PBEsol gives orthorhombic MgZn2Al3 (Cmmm, #65) a unit cell volume of 196.4 Å³, a number of formula units Z of 2 and a volume per atom of 16.36 Å³.
r2SCAN gives orthorhombic La3Al2Ge2 (Immm, #71) a unit cell volume of 367.2 Å³ and a number of atoms in the cell of 14.
r2SCAN gives monoclinic Y3CuGa3 (C2/m, #12) a unit cell volume (28 atoms) of 607.9 Å³.
HSE06 gives LiZn2GaSe4 (I-42m) a unit cell volume (16 atoms) of 371.0 Å³ and a volume per atom of 23.19 Å³.
MACE-MPA-0 (machine-learned potential) gives orthorhombic perovskite SrRuO3 a unit cell volume of 250.9 Å³ and a number of formula units Z of 4.
PBE predicts that tetragonal Li2MgSn (P4/mmm, #123) has a unit cell volume (4 atoms) of 77.64 Å³.
PET-OMat-S (machine-learned potential) predicts that spinel ZnIn2O4 (Fd-3m) has a unit cell volume (56 atoms) of 741.8 Å³.
PET-OMAD-S (machine-learned potential) predicts that orthorhombic CdZn2S2Se (Imm2, #44) has a unit cell volume of 263.4 Å³ and a number of formula units Z of 2.
r2SCAN predicts that RuSb (P6/mmm) has a unit cell volume of 116.4 Å³ and a number of formula units Z of 3.
HSE06 predicts that monoclinic Ag2BeGeS4 (Pc, #7) has a unit cell volume (16 atoms) of 319.8 Å³.
HSE06 gives trigonal RbKAg2Te2 (P-3m1, #164) a unit cell volume of 203.2 Å³ and a number of formula units Z of 1.
r2SCAN predicts that tetragonal ScW4Mo5 (P4/mmm, #123) has a unit cell volume of 162.0 Å³ and a number of atoms in the cell of 10.
r2SCAN predicts that triclinic Ta2H7SiAs3O18 (P1, #1) has a unit cell volume of 344.1 Å³ and a number of formula units Z of 1.
optPBE-vdW predicts that hexagonal Ba3NAs (P63/mmc, #194) has a unit cell volume (10 atoms) of 309.6 Å³ and a volume per atom of 30.96 Å³.
PET-OMAD-S (machine-learned potential) gives tetragonal TaP (I41md, #109) a unit cell volume (8 atoms) of 123.6 Å³.
r2SCAN gives Nb4As3P (C2) a unit cell volume (16 atoms) of 274.4 Å³.
PBE0 predicts that triclinic Zn2Hf5O12 (P-1, #2) has a unit cell volume (Z = 1) of 220.8 Å³.
r2SCAN predicts that orthorhombic BiNbO4 (Pnna, #52) has a unit cell volume (Z = 4) of 336.0 Å³.
r2SCAN+rVV10 gives AcPd2Pb (Pmma) a unit cell volume (Z = 2) of 192.2 Å³ and a volume per atom of 24.03 Å³.
SevenNet-l3i5 (machine-learned potential) predicts that trigonal Al3PAs2 (P3m1, #156) has a unit cell volume of 134.9 Å³ and a number of atoms in the cell of 6.
r2SCAN predicts that orthorhombic V6SnGe (Amm2, #38) has a unit cell volume of 231.5 Å³ and a number of formula units Z of 2.
PBEsol gives orthorhombic ordered Rb0.75K0.25I (Cmmm, #65) a unit cell volume of 754.3 Å³ and a number of atoms in the cell of 16.
r2SCAN+U gives tetragonal CoVO4 (I41md, #109) a unit cell volume of 221.0 Å³ and a number of atoms in the cell of 24.
r2SCAN predicts that K2TiF6 (P-3m1) has a unit cell volume (Z = 1) of 129.5 Å³.